DFT results

At the r2SCAN level, NiPSe (Pbca) shows a formation energy of -0.31 eV/atom.
According to r2SCAN, HfZr$_2$Ti (I$\bar{4}$m2) has a formation energy of 0.10 eV/atom.
At the r²SCAN+D3(BJ) level, Hf$_2$ZrSn$_2$Se$_{10}$ (P$\bar{3}$m1) shows a formation energy of -1.12 eV/atom.
According to r2SCAN, Ca$_2$Pt$_2$Au (C2/c) has a formation energy of -0.92 eV/atom.
According to r²SCAN+U, AcCrGeO$_6$ (P$\bar{3}$1c) has a formation energy of -2.44 eV/atom.
At the r²SCAN+rVV10 level, Ni2Cr2Se5 (P63/mmc) shows a formation energy of -0.60 eV/atom.
According to PBE, Nb$_5$Si$_3$ (I4/mcm) has a formation energy of -0.69 eV/atom. As measured, it has a formation enthalpy of -452.2 kJ/mol.
At the r²SCAN+rVV10 level, vacancy-ordered double perovskite Cs$_2$RuBr$_6$ shows a formation energy of -1.22 eV/atom.
At the r2SCAN level, Ba$_6$IrPt (R$\bar{3}$) shows a formation energy of -0.37 eV/atom.
According to LDA, a 2D sheet of Ga$_6$Te$_3$SeS$_2$ (Cm) (1-layer) (remark: doubtful: it includes the strain energy of another functional's geometry) has a formation energy of -0.42 eV/atom.
According to HSE06, SrCuGe$_2$ (R$\bar{3}$m) (remark: doubtful: it includes the strain energy of another functional's geometry) has a formation energy of -0.32 eV/atom.
According to HSE06, ZrIrSn (P-62c) has a formation energy of -0.94 eV/atom.
According to r2SCAN, Al$_2$Co$_3$RhNi$_2$ (Fmmm) (remark: doubtful: the cell isn't fully relaxed) has a formation energy of -0.32 eV/atom.
According to PET-OMat-S (machine-learned potential), Ir$_4$BiSb$_3$P$_4$ (P1) has a formation energy of -0.51 eV/atom.
At the LDA level, HfTaNb$_2$S$_8$ (C2/m) (remark: doubtful: it includes the strain energy of another functional's geometry) shows a formation energy of -1.30 eV/atom.
At the PBEsol level, SrCaSc$_2$P$_2$O$_2$ (Pm) shows a formation energy of -2.12 eV/atom.
According to r²SCAN+rVV10, GeClF (P1) has a formation energy of -1.56 eV/atom.
At the r²SCAN+rVV10 level, Rb4NpSe5 (I4) shows a formation energy of -1.27 eV/atom.
At the r2SCAN level, Ba$_2$ZnGa$_3$Ge$_4$ (P$\bar{4}$m2) shows a formation energy of -0.42 eV/atom.
At the r2SCAN level, Cd$_4$S$_3$Se (Pmn2$_1$) shows a formation energy of -0.81 eV/atom.
According to r²SCAN+U, Fr2CoO3 (Cmcm) has a formation energy of -1.31 eV/atom.
According to r2SCAN, Ru$_2$O$_3$ (R$\bar{3}$c) has a formation energy of -0.92 eV/atom.
According to r2SCAN, Re$_{20}$Zn$_3$Al$_7$ (P4/mmm) has a formation energy of -0.18 eV/atom.
At the r2SCAN level, YRuCu (Imma) shows a formation energy of -0.28 eV/atom.
At the r2SCAN level, Mg3Hf2ZrN6 (C2/m) shows a formation energy of -1.64 eV/atom.
At the r²SCAN+rVV10 level, RhSbTeO$_6$ (P2$_1$/c) shows a formation energy of -1.23 eV/atom.
According to r²SCAN+U, FeSn(BO$_3$)$_2$ (P$\bar{1}$) has a formation energy of -2.26 eV/atom.
According to r²SCAN+SOC, SrAg$_2$SbAs (P4/nmm) (remark: doubtful: it includes the strain energy of another functional's geometry) has a formation energy of -0.49 eV/atom.
According to r2SCAN, Sc3InGa2 (P4/mmm) has a formation energy of -0.61 eV/atom.
According to r²SCAN+rVV10, C$_{18}$H$_{14}$O (P2$_1$) has a formation energy of 0.07 eV/atom.
According to vdW-DF-C09, CaAg$_2$GeS$_4$ (I222) (remark: doubtful: it includes the strain energy of another functional's geometry) has a formation energy of -0.81 eV/atom.
At the r2SCAN level, Ca$_3$LaH$_8$ (Pm$\bar{3}$m) shows a formation energy of -0.66 eV/atom.